{"compound": "Ga3N3OZn", "space_group": "P1, no. 1", "method": "DFT-r2SCAN", "unit cell volume (32 atoms) [Å³]": 368.0}
{"compound": "BCo3Na", "space_group": "P6/mmm, no. 191", "method": "DFT-PBE", "unit cell volume [Å³]": 116.3, "number of atoms in the cell": 10}
{"compound": "Hf2OZr2", "space_group": "P-3m1, no. 164", "method": "DFT-r2SCAN", "unit cell volume (Z = 1) [Å³]": 93.50, "volume per atom [Å³]": 18.70}
{"compound": "Se4Sn3", "space_group": "R-3m, no. 166", "method": "DFT-r2SCAN", "unit cell volume (hexagonal axes, 21 atoms) [Å³]": 572.5}
{"compound": "Cu2Mo3Se4", "space_group": "P-1, no. 2", "method": "DFT-r2SCAN", "unit cell volume [Å³]": 353.3, "number of formula units Z": 2}
{"compound": "GaGeP", "space_group": "P3m1, no. 156", "method": "PET-OMat-S (machine-learned potential)", "unit cell volume [Å³]": 131.4, "number of atoms in the cell": 6, "volume per atom [Å³]": 21.90}
{"compound": "rhodium oxyhydroxide", "space_group": "Pnnm, no. 58", "method": "DFT-r2SCAN", "unit cell volume (8 atoms) [Å³]": 65.36}
{"compound": "In4P3As", "space_group": "I-42m", "method": "GFN1-xTB (tight binding)", "unit cell volume (16 atoms) [Å³]": 430.6, "volume per atom [Å³]": 26.91}
{"compound": "CoRu3", "space_group": "P63/mmc, no. 194", "method": "DFT-r2SCAN", "unit cell volume [Å³]": 101.7, "number of atoms in the cell": 8}
{"compound": "TaNi2Al", "space_group": "Fm-3m", "method": "AM05", "unit cell volume (16 atoms) [Å³]": 207.0}
{"compound": "As2MgSn2", "space_group": "Cmc21, no. 36", "method": "PET-OMat-S+D3(BJ) (machine-learned potential)", "unit cell volume (Z = 4) [Å³]": 477.2}
{"compound": "Al3Co4Ni", "space_group": "R3m, no. 160", "method": "DFT-PBEsol", "unit cell volume (hexagonal axes) [Å³]": 282.6, "number of formula units Z": 3, "volume per atom [Å³]": 11.78}
{"compound": "wurtz-stannite Cu2MgSe4Si", "method": "DFT-PBEsol", "unit cell volume [Å³]": 347.2, "number of formula units Z": 2}
{"compound": "niobium arsenide", "space_group": "I41md, no. 109", "method": "optB86b-vdW", "unit cell volume [Å³]": 141.3, "number of atoms in the cell": 8}
{"compound": "β-magnesium dichloride", "method": "vdW-DF3-opt2", "unit cell volume (3 atoms) [Å³]": 65.94, "volume per atom [Å³]": 21.98}
{"compound": "ErAgOS", "space_group": "I-4m2", "method": "SevenNet-l3i5 (machine-learned potential)", "unit cell volume [Å³]": 286.3, "number of atoms in the cell": 16, "volume per atom [Å³]": 17.89}
{"compound": "HgSe2Sn", "space_group": "Pmmn, no. 59", "method": "DFT (LDA)", "unit cell volume (8 atoms) [Å³]": 209.3}
{"compound": "YSc2AlN4", "space_group": "Cm", "method": "DFT-r2SCAN", "unit cell volume [Å³]": 186.0, "number of atoms in the cell": 16, "volume per atom [Å³]": 11.63}
{"compound": "AgLu2Tl", "space_group": "Fm-3m, no. 225", "method": "optB88-vdW", "unit cell volume (Z = 4) [Å³]": 383.1}
{"compound": "As2Ga3Sb", "space_group": "Cm, no. 8", "method": "DFT-HSE06", "unit cell volume [Å³]": 597.2, "number of formula units Z": 4, "volume per atom [Å³]": 24.88}
{"compound": "NbO8Ti3", "space_group": "P2/m, no. 10", "method": "rVV10", "unit cell volume (Z = 1) [Å³]": 133.2, "volume per atom [Å³]": 11.10}
{"compound": "Ge2BiSbS5", "space_group": "R3m", "method": "rVV10", "unit cell volume (hexagonal axes, Z = 3) [Å³]": 663.5}
{"compound": "β-rubidium silanide", "method": "DFT-PBEsol", "unit cell volume (Z = 2) [Å³]": 168.6}
{"compound": "Mg2P2Pb", "space_group": "P-4m2, no. 115", "method": "DFT-PBE", "unit cell volume [Å³]": 111.5, "number of atoms in the cell": 5}
{"compound": "LaLuAg2O6", "space_group": "R32", "method": "DFT-PBEsol", "unit cell volume (hexagonal axes) [Å³]": 380.0, "number of formula units Z": 3, "volume per atom [Å³]": 12.67}
{"compound": "AgCaPd", "space_group": "Imma, no. 74", "method": "DFT-HSE06", "unit cell volume [Å³]": 247.9, "number of formula units Z": 4, "volume per atom [Å³]": 20.66}
{"compound": "Tl4WTeO12", "space_group": "P321", "method": "r2SCAN+rVV10", "unit cell volume (Z = 3) [Å³]": 713.3, "volume per atom [Å³]": 13.21}
{"compound": "MgAl2S4", "space_group": "R-3m", "method": "r2SCAN+rVV10", "unit cell volume (hexagonal axes) [Å³]": 430.9, "number of formula units Z": 3, "volume per atom [Å³]": 20.52}
{"compound": "AuCd2", "space_group": "I4/mcm, no. 140", "method": "DFT (LDA)", "unit cell volume (Z = 4) [Å³]": 234.3}
{"compound": "Ni4B3", "space_group": "Pnma", "method": "optB88-vdW", "unit cell volume (Z = 4) [Å³]": 237.2}
{"compound": "Al2O6SbTl", "space_group": "P-3, no. 147", "method": "r2SCAN+rVV10", "unit cell volume (20 atoms) [Å³]": 271.6}
{"compound": "K3Ta3O6(BO3)2", "space_group": "P-62m", "method": "r2SCAN+rVV10", "unit cell volume (Z = 1) [Å³]": 260.2}